DFT results

- wurtzite cadmium sulfide: r2SCAN meta-GGA cell volume (4 atoms) 101.6 Å³
- layered perovskite Ca$_{3}$Ti$_{2}$O$_{7}$: DFT (PBEsol) unit cell volume (Z = 4) 564.5 Å³, volume per atom 11.76 Å³
- WP$_{2}$Se$_{7}$ (space group P$\bar{1}$): r2SCAN+rVV10 conventional cell volume (Z = 8) 2103 Å³
- Hf$_{2}$TiC$_{3}$ (space group I4/mmm): DFT-LDA conventional cell volume (12 atoms) 135.7 Å³